Computed values

## P63mc CdBr2(0001) [4H polytype] on F-43m InP(111)B
r2SCAN+rVV10 with HSE06 band edges results
Ev(CdBr2) - Ev(InP): -3.13 eV
Ec(CdBr2) - Ec(InP): -0.628 eV

## I4/mmm SnF4(001) on F-43m ZnSe(100)
r2SCAN+rVV10 with HSE06 band edges results
Ev(SnF4) - Ev(ZnSe): -5.57 eV
Ec(SnF4) - Ec(ZnSe): -2.36 eV

## silver aluminum sulfide (101) [I-42d] with a Ba3P4(110) [Fdd2] overlayer
r2SCAN+rVV10 with HSE06 band edges results
Ev(Ba3P4) - Ev(AgAlS2): 1.90 eV
Ec(Ba3P4) - Ec(AgAlS2): -0.22 eV

## Pnma GeSe(100) on P21/c Ba2Bi2O5(100)
r2SCAN+rVV10 with HSE06 band edges results
Ev(GeSe) - Ev(Ba2Bi2O5): 2.00 eV
Ec(GeSe) - Ec(Ba2Bi2O5): 0.606 eV

## barium oxide (100) [Fm-3m] with a barium fluoride (111) [Fm-3m] overlayer
r2SCAN+rVV10 with HSE06 band edges results
Ev(BaF2) - Ev(BaO): -4.27 eV
Ec(BaF2) - Ec(BaO): 1.34 eV

## I4/mmm Na2HgO2(001) on Fm-3m Cs2SnCl6(100)
r2SCAN+rVV10 with HSE06 band edges results
Ev(Na2HgO2) - Ev(Cs2SnCl6): 2.35 eV
Ec(Na2HgO2) - Ec(Cs2SnCl6): 1.22 eV

## gallium arsenide (100) [F-43m] with a strontium oxide (100) [Fm-3m] overlayer
r2SCAN+rVV10 with HSE06 band edges results
Ev(SrO) - Ev(GaAs): -2.59 eV
Ec(SrO) - Ec(GaAs): 0.874 eV

## indium monosulfide (010) [Pnnm] with a sodium lutetium sulfide (0001) [R-3m] overlayer
r2SCAN+rVV10 with HSE06 band edges results
Ev(NaLuS2) - Ev(InS): 1.58 eV
Ec(NaLuS2) - Ec(InS): 2.94 eV

## titanium disulfide (0001) [P-3m1] with a scandium vanadate (100) [I41/amd] overlayer
r2SCAN+rVV10 with HSE06 band edges results
Ev(ScVO4) - Ev(TiS2): -2.54 eV
Ec(ScVO4) - Ec(TiS2): 0.985 eV

## Pmn21 Cu2MgSiS4(010) on P21/m V2O5(001)
r2SCAN+rVV10 with HSE06 band edges results
Ev(Cu2MgSiS4) - Ev(V2O5): 1.74 eV
Ec(Cu2MgSiS4) - Ec(V2O5): 2.02 eV

## germanium(100) [Fd-3m] with a cadmium sulfide (10-10) [P63mc] overlayer, coincidence cell 2
r2SCAN+rVV10 with HSE06 band edges results
Ev(CdS) - Ev(Ge): -1.87 eV
Ec(CdS) - Ec(Ge): -0.350 eV
observed: the interface of Ge with CdS: valence band offset 1.75 eV (Ge's edge is the higher, Ge overlayer on f substrate, photoemission), conduction band offset 0 eV (in size, amorphous Ge on cleaved CdS, photoemission)

## tin dioxide (110) [P42/mnm] with a potassium hexachloropalladate(IV) (110) [Fm-3m] overlayer
r2SCAN+rVV10 with HSE06 band edges results
Ev(K2PdCl6) - Ev(SnO2): 0.972 eV
Ec(K2PdCl6) - Ec(SnO2): 0.257 eV